formula & symmetry & case & functional & remark & result \\
\hline
cubic Ga4Ir3Co & Im-3m & - & PBEsol+DMFT & - & electronic heat capacity coefficient γ 11.264 mJ/(mol K²) \\
trigonal VAlGaF6 & P312 & - & r2SCAN+U & - & isochoric heat capacity (50 K) 45.9 J/(mol K); isochoric heat capacity (100 K) 89.1 J/(mol K); isochoric heat capacity (200 K) 153.0 J/(mol K); isochoric heat capacity (298 K) 184.5 J/(mol K); isochoric heat capacity (600 K) 212.4 J/(mol K); isochoric heat capacity (1000 K) 220.5 J/(mol K) \\
NaMg3Al6Si6O18(BO3)3(OH)4 & R3m & - & DFT (r2SCAN) & - & vibrational entropy (50 K) 16 J/(mol K); vibrational entropy (100 K) 97 J/(mol K); vibrational entropy (200 K) 362 J/(mol K); vibrational entropy (298 K) 637 J/(mol K); vibrational entropy (600 K) 1318 J/(mol K); vibrational entropy (1000 K) 1922 J/(mol K) \\
non-crystalline Ti0.6Al0.4O1.8 & - & - & r2SCAN+rVV10 & a learned potential made the glass & vibrational entropy at 300 K 1.84 k_B per atom; zero-point energy 81.3 meV/atom \\
orthorhombic AlZn2Nb2 & Cmmm & - & DFT (r2SCAN) & - & energy above hull 105 meV/atom; cohesive energy 4.10 eV/atom; states at Fermi level 0.48 per eV per atom; unenhanced Sommerfeld coefficient 5.70 mJ/(mol K²); density 7.21 g/cm³ \\
orthorhombic Cs2SiP2 & Ibam & - & r2SCAN+rVV10 & - & vibrational entropy (50 K) 39.0 J/(mol K); vibrational entropy (100 K) 83.5 J/(mol K); vibrational entropy (200 K) 146.0 J/(mol K); vibrational entropy (298 K) 189.0 J/(mol K); vibrational entropy (600 K) 271.5 J/(mol K); vibrational entropy (1000 K) 334.0 J/(mol K) \\
hexagonal Ga4Ni2Er3 & P-6 & - & r2SCAN, harmonic & - & ratio of the lowest phonon gap's upper edge to its lower (1 if there is no gap) by r2SCAN 1; zero-point energy by r2SCAN 25.2 meV per atom; vibrational entropy at 298 K by r2SCAN 338.4 J/(mol K) \\
tetragonal MoEuO4 & I41/a & - & DFT (r2SCAN) & - & vibrational entropy (50 K) 12.6 J/(mol K); vibrational entropy (100 K) 42.6 J/(mol K); vibrational entropy (200 K) 97.8 J/(mol K); vibrational entropy (298 K) 141.0 J/(mol K); vibrational entropy (600 K) 231.6 J/(mol K); vibrational entropy (1000 K) 304.2 J/(mol K) \\
tetragonal AgGe2Te4 & P-42m & - & r2SCAN+rVV10 & - & energy above hull 81 meV/atom; cohesive energy 3.02 eV/atom; states at Fermi level 0.42 per eV per atom; unenhanced Sommerfeld coefficient 6.86 mJ/(mol K²); density 5.74 g/cm³; formation energy with spin-orbit coupling 0.027 eV/atom \\
Sc5Au3 & P63/mcm & - & DFT (r2SCAN) & - & energy above hull 62 meV/atom; cohesive energy 4.49 eV/atom; states at Fermi level 1.31 per eV per atom; unenhanced Sommerfeld coefficient 24.64 mJ/(mol K²); density 8.19 g/cm³; formation energy with spin-orbit coupling -0.738 eV/atom \\
orthorhombic Rh3LaSb2 & Pnma & element: Sb & r2SCAN, harmonic & - & ratio of the lowest phonon gap's upper edge to its lower (1 if there is no gap) by r2SCAN 1.05; zero-point energy by r2SCAN 23.3 meV per atom; vibrational entropy at 298 K by r2SCAN 246.6 J/(mol K); mean frequency of Sb's vibrations by r2SCAN 146 cm⁻¹; mean force constant of Sb by r2SCAN 181 N/m; root-mean-square displacement of Sb along one axis at 0 K by r2SCAN 0.0362 Å \\
Sb8Te9 & R-3m & - & r2SCAN+rVV10 & - & cohesive energy 2.76 eV/atom; states at Fermi level 0.011 per eV per atom; unenhanced Sommerfeld coefficient 0.5 mJ/(mol K²); density 6.37 g/cm³; formation energy with spin-orbit coupling -0.107 eV/atom \\
LiIr2Si & Fm-3m & - & r2SCAN, harmonic & - & ratio of the lowest phonon gap's upper edge to its lower (1 if there is no gap) by r2SCAN 1.76; zero-point energy by r2SCAN 52.5 meV per atom; vibrational entropy at 298 K by r2SCAN 97.2 J/(mol K) \\
tetragonal NiCoBaAs2 & I-4m2 & using the BaCoNiP2 cell parameters & PBEsol+DMFT & - & electronic heat capacity coefficient γ 15.865 mJ/(mol K²) \\
CoNi5Mg2C2 & I4/mmm & - & PBEsol+DMFT & - & electronic heat capacity coefficient γ 30.72 mJ/(mol K²) \\
tetragonal V2Ta2Si4AsP3 & I4mm & - & PBEsol+DMFT & - & electronic heat capacity coefficient γ 8.69 mJ/(mol K²) \\
an amorphous solid of 20.0% Ge, 8.0% Se, 72.0% Te by atoms & - & - & r2SCAN+rVV10 & a learned potential made the glass & vibrational entropy at 300 K 5.81 k_B per atom; zero-point energy 19.6 meV/atom \\
orthorhombic Cu3NiCo & Imm2 & - & PBEsol+DMFT & - & electronic heat capacity coefficient γ 65.80 mJ/(mol K²) \\
tetragonal InAgTe2 & P-4m2 & - & r2SCAN+rVV10 & - & isochoric heat capacity (50 K) 52.8 J/(mol K); isochoric heat capacity (100 K) 81.2 J/(mol K); isochoric heat capacity (200 K) 94.4 J/(mol K); isochoric heat capacity (298 K) 97.2 J/(mol K); isochoric heat capacity (600 K) 99.2 J/(mol K); isochoric heat capacity (1000 K) 99.6 J/(mol K) \\
PtNi2Al & I-4m2 & - & PBEsol+DMFT & - & electronic heat capacity coefficient γ 16.052 mJ/(mol K²) \\
tetragonal ZnPdLa2As2O2 & P-4m2 & - & PBEsol+DMFT & - & electronic heat capacity coefficient γ 10.096 mJ/(mol K²) \\
monoclinic Sn3NiSr3 & C2/m & - & DFT (r2SCAN) & - & energy above hull 66 meV/atom; cohesive energy 3.45 eV/atom; states at Fermi level 0.46 per eV per atom; unenhanced Sommerfeld coefficient 7.63 mJ/(mol K²); density 5.38 g/cm³; formation energy with spin-orbit coupling -0.617 eV/atom \\
monoclinic Bi3La6AsTe2 & C2/m & - & r2SCAN+rVV10 & - & energy above hull 25 meV/atom; cohesive energy 5.01 eV/atom; states at Fermi level 0.38 per eV per atom; unenhanced Sommerfeld coefficient 10.8 mJ/(mol K²); density 7.23 g/cm³; formation energy with spin-orbit coupling -1.579 eV/atom \\
NaV(SO4)2 & C2/m & - & r2SCAN+U & - & isochoric heat capacity (50 K) 36 J/(mol K); isochoric heat capacity (100 K) 88 J/(mol K); isochoric heat capacity (200 K) 154 J/(mol K); isochoric heat capacity (298 K) 194 J/(mol K); isochoric heat capacity (600 K) 257 J/(mol K); isochoric heat capacity (1000 K) 282 J/(mol K) \\
triclinic C4H14MnN8O6 & P-1 & - & r2SCAN+rVV10 & - & vibrational entropy (50 K) 43 J/(mol K); vibrational entropy (100 K) 122 J/(mol K); vibrational entropy (200 K) 267 J/(mol K); vibrational entropy (298 K) 389 J/(mol K); vibrational entropy (600 K) 703 J/(mol K); vibrational entropy (1000 K) 1010 J/(mol K) \\
orthorhombic CrLiK2Se4 & Fddd & - & r2SCAN+rVV10 & - & energy above hull 115 meV/atom; cohesive energy 3.27 eV/atom; states at Fermi level 0.28 per eV per atom; unenhanced Sommerfeld coefficient 5.28 mJ/(mol K²); density 3.46 g/cm³ \\
tetragonal GdOBr & P4/nmm & - & r2SCAN+rVV10 & - & vibrational entropy (50 K) 12.0 J/(mol K); vibrational entropy (100 K) 34.8 J/(mol K); vibrational entropy (200 K) 69.6 J/(mol K); vibrational entropy (298 K) 94.5 J/(mol K); vibrational entropy (600 K) 143.1 J/(mol K); vibrational entropy (1000 K) 180.3 J/(mol K) \\
Ni3In2Bi & P6/mmm & P6/mmm order with 67% unlike pairs & PBEsol+DMFT & - & electronic heat capacity coefficient γ 10.554 mJ/(mol K²) \\
hexagonal Hf2AsN & P63/mmc & - & DFT (r2SCAN) & - & energy above hull 118 meV/atom; cohesive energy 6.51 eV/atom; states at Fermi level 0.14 per eV per atom; unenhanced Sommerfeld coefficient 1.36 mJ/(mol K²); density 12.15 g/cm³; formation energy with spin-orbit coupling -1.414 eV/atom \\
hexagonal Ga3V2Ti3 & P63/mcm & - & DFT (r2SCAN) & - & energy above hull 0.0 meV/atom; cohesive energy 4.44 eV/atom; states at Fermi level 0.36 per eV per atom; unenhanced Sommerfeld coefficient 6.80 mJ/(mol K²); density 6.10 g/cm³ \\
MoFe4Au & F-43m & +2% biaxial strain in the (001) plane & PBEsol+DMFT & - & electronic heat capacity coefficient γ 92.64 mJ/(mol K²) \\
rhombohedral Al4Ir2Rh & R-3m & - & PBEsol+DMFT & - & electronic heat capacity coefficient γ 7.602 mJ/(mol K²) \\